First-principles data

## rhombohedral MgHgS₂ (R3m)
r2SCAN results
largest Pockels coefficient: 9.81 pm/V
largest n3r: 142 pm/V
largest n3r over the permittivity along the field: 11.5 pm/V

## monoclinic KLaSiSe₄ (P2₁)
r2SCAN and r2SCAN+rVV10 results
largest Pockels coefficient: 2.07 pm/V
largest n3r: 22.7 pm/V
largest n3r over the permittivity along the field: 1.69 pm/V